Calculated properties

crystal	symmetry	functional	remark	result
ZrW2O8	P-3m1	r2SCAN+D3(BJ)	doubtful: it relaxed to a cell whose proportions differ from the given one's by over 8%	conventional cell volume (Z = 1) 174.7 Å³; volume per atom 15.88 Å³
orthorhombic Ba2LiKB12Se2	C2221, No. 20	DFT (r2SCAN)	-	unit cell volume 1014 Å³; number of formula units Z 4
orthorhombic Hg2SSe	Pmm2, No. 25	DFT (r2SCAN)	-	unit cell volume 333.0 Å³; number of formula units Z 3
elpasolite BiAgCs2Cl6	-	vdW-DF2	-	volume of the unit cell 1370 Å³; number of atoms in the cell 40